Computed values

SOGGA predicts that cesium cadmium bismuth bromide (CsCdBiBr6) (space group P312, No. 149) has a cell volume (Z = 1) of 362.8 Å³ and a volume per atom of 40.31 Å³.
r2SCAN meta-GGA predicts that C14 Laves phase Fe2Ti (space group P6_3/mmc, No. 194) (remark: doubtful) has a cell volume (Z = 4) of 159.2 Å³ and a volume per atom of 13.27 Å³.